DFT results

tetragonal Cd2OS [I-42d], valence-band holes / r2SCAN + SOC (remark: The undoped crystal's own electrons and holes change the coefficient by 10 μV/K or more up to 10¹⁸ per cm³ at 600 K and up to 10¹⁹ at 900 K, and the second set's often at heavier doping and lower temperature too. Those values, of which some even have their sign reversed, hang on the gap, and on giving electrons and holes the same relaxation time. r2SCAN usually makes a gap too narrow. HSE06 gives these bands a gap of 1.33 eV) / S (900 K, doping 1e+18 cm⁻³) -184 μV K⁻¹ / S (900 K, doping 1e+19 cm⁻³) 490 μV K⁻¹ / S (900 K, doping 1e+20 cm⁻³) 377 μV K⁻¹ / S (900 K, doping 1e+21 cm⁻³) 200 μV K⁻¹
orthorhombic AuRbTe [Pmma], conduction electrons / HSE06 + SOC / S (900 K, doping 1e+18 cm⁻³) -538 μV K⁻¹ / S (900 K, doping 1e+19 cm⁻³) -341 μV K⁻¹ / S (900 K, doping 1e+20 cm⁻³) -157 μV K⁻¹
Ba3WO6 [C2/m], holes / HSE06 + SOC / S (900 K, doping 1e+18 cm⁻³) 774 μV K⁻¹ / S (900 K, doping 1e+19 cm⁻³) 575 μV K⁻¹ / S (900 K, doping 1e+20 cm⁻³) 380 μV K⁻¹ / S (900 K, doping 1e+21 cm⁻³) 200 μV K⁻¹
ZnGa2Se4 [P-42m], holes / HSE06 + SOC / S (900 K, doping 1e+18 cm⁻³) 729 μV K⁻¹ / S (900 K, doping 1e+19 cm⁻³) 531 μV K⁻¹ / S (900 K, doping 1e+20 cm⁻³) 337 μV K⁻¹ / S (900 K, doping 1e+21 cm⁻³) 165 μV K⁻¹
CaCl2-type CaBr2, conduction electrons / r2SCAN + SOC / S (900 K, doping 1e+18 cm⁻³) -681 μV K⁻¹ / S (900 K, doping 1e+19 cm⁻³) -484 μV K⁻¹ / S (900 K, doping 1e+20 cm⁻³) -296 μV K⁻¹ / S (900 K, doping 1e+21 cm⁻³) -154 μV K⁻¹
monoclinic RbLuS2O8 [P2/c], conduction electrons / HSE06 + SOC / S (900 K, doping 1e+18 cm⁻³) -545 μV K⁻¹ / S (900 K, doping 1e+19 cm⁻³) -348 μV K⁻¹ / S (900 K, doping 1e+20 cm⁻³) -159 μV K⁻¹ / S (900 K, doping 1e+21 cm⁻³) -48 μV K⁻¹
monoclinic Ga2SrBa2As4 [C2/m], conduction electrons / r2SCAN + SOC (remark: The undoped crystal's own electrons and holes change the coefficient by 10 μV/K or more up to 10¹⁸ per cm³ at 300 K, up to 10¹⁹ at 600 K and up to 10²⁰ at 900 K, and the second set's often at heavier doping and lower temperature too. Those values hang on the gap, and on giving electrons and holes the same relaxation time. r2SCAN usually makes a gap too narrow. HSE06 gives these bands a gap of 0.44 eV) / S (900 K, doping 1e+18 cm⁻³) -78 μV K⁻¹ / S (900 K, doping 1e+19 cm⁻³) -95 μV K⁻¹ / S (900 K, doping 1e+20 cm⁻³) -163 μV K⁻¹ / S (900 K, doping 1e+21 cm⁻³) -37 μV K⁻¹
trigonal SbS [P-3m1], conduction electrons / HSE06 + SOC / S (900 K, doping 1e+18 cm⁻³) -18 μV K⁻¹ / S (900 K, doping 1e+19 cm⁻³) -23 μV K⁻¹ / S (900 K, doping 1e+20 cm⁻³) -54 μV K⁻¹